First-principles data

| Formula | Space group | Method | Result |
|---|---|---|---|
| SrCuH3 | Cmc21 | r²SCAN | volume of the unit cell (20 atoms) 246.8 Å³ |
| monoclinic Cu$_{2}$Pd$_{5}$ | C2/c, monoclinic | r²SCAN | volume of the unit cell 394.2 Å³; number of formula units Z 4 |
| triclinic Zn$_{12}$SiGe$_{5}$O$_{24}$ | P1, triclinic | GGA-PBEsol | volume of the unit cell (42 atoms) 552.4 Å³ |
| monoclinic NbTaSc$_{2}$O$_{8}$ | C2, monoclinic | GGA-PBE | volume of the unit cell (24 atoms) 271.3 Å³ |
| tetragonal InRuSc$_{2}$ | P4/mmm, tetragonal | LDA+SOC | volume of the unit cell (Z = 1) 72.98 Å³ |
| CaBe2Ge2-type Ni$_{2}$ThP$_{2}$ | - | r²SCAN | volume of the unit cell 151.1 Å³; number of formula units Z 2 |
| monoclinic Nb$_{2}$Ba$_{2}$O$_{7}$ | C2/m, monoclinic | SevenNet-l3i5 (machine-learned potential) | volume of the unit cell (22 atoms) 468.2 Å³; volume per atom 21.28 Å³ |
| tetragonal Zn$_{4}$MoHf$_{5}$ | P4/mmm, tetragonal | r²SCAN | volume of the unit cell (10 atoms) 179.0 Å³ |
| monoclinic Al$_{4}$InAsSbP$_{3}$ | Cm, monoclinic | PET-OMat-S (machine-learned potential) | volume of the unit cell (20 atoms) 481.2 Å³ |
| orthorhombic TiAgCuFr$_{2}$Te$_{4}$ | C222, orthorhombic | HSE | volume of the unit cell (Z = 2) 652.1 Å³ |
| tetragonal AlInN$_{2}$ | I-42d, tetragonal | PET-OMat-S (machine-learned potential) | volume of the unit cell 209.0 Å³; number of formula units Z 4 |
| trigonal B$_{6}$NP$_{5}$ | P3m1, trigonal | GFN1-xTB (tight binding) | volume of the unit cell 131.8 Å³; number of atoms in the cell 12 |
| orthorhombic PtAgIrNb | Pmmm, orthorhombic | MACE-MPA-0 (machine-learned potential) | volume of the unit cell (4 atoms) 63.83 Å³ |
| tetragonal BeZnGe$_{2}$N$_{4}$ | I-4, tetragonal | r²SCAN | volume of the unit cell 163.7 Å³; number of atoms in the cell 16 |
| monoclinic tin tetrachloride (SnCl$_{4}$) | P2/c, monoclinic | PBE+D3(BJ) | volume of the unit cell (10 atoms) 274.8 Å³ |
| cubic Sr$_{3}$BaCl$_{8}$ | Pm-3m, cubic | PET-OMAD-S (machine-learned potential) | volume of the unit cell 342.3 Å³; number of atoms in the cell 12; volume per atom 28.52 Å³ |